| Formula | Space group | Case | Theory | Remark | Result |
|---|---|---|---|---|---|
| MgCdSn2As4 | I-4 | Mg on Cd's site, in the growth that favours it most | r2SCAN+rVV10 with HSE06 band edges | - | formation energy with Fermi level in mid gap -0.03 eV |
| CdGa2SiP4 | I-4, no. 82 | temperature: 300 | Boltzmann equation in PET-MAD, on a structure that the potential relaxed and DFT didn't | - | mean lattice thermal conductivity at 300 K by the Boltzmann equation in a learned potential 17.79 W/(m K); lattice thermal conductivity in its best direction at 300 K by the Boltzmann equation in a learned potential 18.81 W/(m K); lattice thermal conductivity in its worst direction at 300 K by the Boltzmann equation in a learned potential 15.74 W/(m K); ratio of the best direction's lattice thermal conductivity to the worst's at 300 K by the Boltzmann equation in a learned potential 1.19; mean lattice thermal conductivity with one isotope of each element at 300 K by the Boltzmann equation in a learned potential 18.38 W/(m K); mean width of the phonons, as a share of their frequency, at 300 K by the Boltzmann equation in a learned potential 0.81 % |
| Rb5Fe3O6 | I-42d | - | r2SCAN+U | - | mean electron effective mass 0.81 m_e |
| Ag3Cu3P2S8 | P1, no. 1 | - | r2SCAN+rVV10 | - | lattice thermal conductivity in its best direction at 300 K by the Boltzmann equation in r2SCAN 0.62 W/(m K) |
| beta-arsenic tritelluride | R-3m, no. 166 | temperature: 600, bands: hse06, carriers: electrons, doping: 19 | perturbation theory (r2SCAN) | - | electronic permittivity, as AMSET was given it 49.4 |
| LaPd6Ga4 | P-6m2, no. 187 | - | DFT (r2SCAN) | - | reflectance (450 nm) 51 %; reflectance (550 nm) 53 %; reflectance (633 nm) 54 %; reflectance (650 nm) 54 % |
| Tl5PSe4Cl2 | Amm2 | - | r2SCAN+rVV10 | - | mean Bader charge (Tl) 0.61 e; mean Bader charge (P) 0.53 e; mean Bader charge (Se) -0.53 e; mean Bader charge (Cl) -0.72 e |
| Ba2YBi2 | Ibam, no. 72 | - | r2SCAN+rVV10 | - | field gradient Vzz (Ba) -4.76 ×10²¹ V/m²; field gradient's asymmetry (Ba) 0.92; quadrupole coupling size (Ba) 27.1 MHz; highest NQR line (Ba) 15.4 MHz; field gradient Vzz (Y) -7.28 ×10²¹ V/m²; field gradient's asymmetry (Y) 0.79 |
| Na4ScPa3Se8 | R-3m | - | r2SCAN+rVV10 | - | mean Bader basin volume (Na) 9.3 Å³; mean Bader basin volume (Sc) 11.5 Å³; mean Bader basin volume (Pa) 22.4 Å³; mean Bader basin volume (Se) 35.2 Å³ |
| Sr7Ca | Fm-3m, no. 225 | - | DFT (r2SCAN) | - | mean Bader charge (Ca) -1.13 e |
| Ti2NbSn | P4/mmm, no. 123 | - | PET-OMat-S (machine-learned potential) | - | lowest optical phonon at the zone centre (negative if imaginary) 135.2 cm⁻¹ |
| ScHf3Zn8 | P3m1 | - | DFT (r2SCAN) | - | magnetisation 0.22 T; spin polarisation at Fermi level 19 % |
| YMgNi17 | R3m, no. 160 | - | DFT (r2SCAN) | - | field gradient Vzz (Y) 3.23 ×10²¹ V/m²; field gradient's asymmetry (Y) 0.00; field gradient Vzz (Mg) 0.50 ×10²¹ V/m²; field gradient's asymmetry (Mg) 0.00; quadrupole coupling size (Mg) 2.40 MHz; highest NQR line (Mg) 0.719 MHz |
| FrMnCl3 | P6_3/mmc, no. 194 | - | DFT-PBEsol | not the ground state | shear modulus (Hill average) 7.39 GPa; Young's modulus (Hill average) 19.23 GPa; elastic constant C11 27.23 GPa; elastic constant C12 10.16 GPa; elastic constant C13 6.02 GPa; elastic constant C33 48.09 GPa |
| zinc-blende GaAs | F-43m | Cu on Ga's site next to Si on As's site | hybrid DFT (HSE06) | Cu_Ga–Si_As can rearrange into a lower defect; shallow levels aren't counted | highest stable charge -1 e; lowest stable charge -3 e |
| Rb2UCl5 | Pnma | - | r2SCAN+U | - | sizes of spin moments (with spin-orbit coupling, U) 2.62 μB; net spin moment (with spin-orbit coupling) 2.90 μB per formula unit |
| bcc sodium | - | - | SCAN | - | elastic constant C33 8.2 GPa |
| Sr4SbAs3H4 | Cm, no. 8 | - | DFT (r2SCAN) | - | mean distance from As to its nearest neighbour 1.543 Å; mean distance from Sb to its nearest neighbour 1.745 Å |
| Mg(10-11) deposited on CrSi2(10-10) | - | - | r2SCAN+rVV10 | - | shortest distance across 2.60 Å; interface dipole 0.198 eV |
| PdP2O6 | Pmna | holes | r2SCAN+SOC | The holes are so heavy that they may hop rather than move in bands, which the calculation assumes | Seebeck coefficient at 900 K (doping 1e+18 per cm³) 844 μV/K; Seebeck coefficient at 900 K (doping 1e+19 per cm³) 646 μV/K; Seebeck coefficient at 900 K (doping 1e+20 per cm³) 448 μV/K; Seebeck coefficient at 900 K (doping 1e+21 per cm³) 247 μV/K |
| RbGdSe2 | P63/mmc | - | r2SCAN+rVV10 | - | net magnetic moment 0.0 μB/atom |
| Na2NbCl2Br4 | C2/m, no. 12 | - | DFT (r2SCAN) | - | formation energy -1.5 eV/atom |
| MnPt5 | Cmmm | - | PET-OMat-S (machine-learned potential) | - | formation energy -0.3 eV/atom |
| W2MoTe6 | P3m1, no. 156 | - | r2SCAN and r2SCAN+rVV10 | signs depend on the cell's orientation | electrons' part of the Pockels coefficient (r33) -0.32 pm/V; electrons' part of the Pockels coefficient (r22) -0.10 pm/V; electrons' part of the Pockels coefficient (r51) 0.04 pm/V; electrons' part of the Pockels coefficient (r13) 0.01 pm/V |